[PBEsol+DMFT] FeRuLaP2 (#119): Sommerfeld constant = 7.710 mJ/(mol K²)
[r2SCAN meta-GGA] Fe9ZrLa2 (#166): energy above the hull (EAH) = 178 meV/atom, cohesive energy Ec = 4.51 eV/atom, density of states at the Fermi energy = 0.79 per eV per atom, bare electronic specific heat coefficient γ = 22.2 mJ/(mol K²), volumetric mass density = 7.60 g/cc